Calculated properties

zinc-blende germanium carbide | r2SCAN | magnetic moment per formula unit: 0.00 μB
K2NaNbF6 (space group I4/m) | r2SCAN (remark: the magnetic order is undecided) | total spin moment: 2.0 μB per formula unit
K2CoO2 (space group Ibam) | r²SCAN+U | magnetic moment per formula unit: 0.00 μB
BaUO2Br6 (space group P-1) | r2SCAN | total magnetic moment per formula unit: 0.00 μB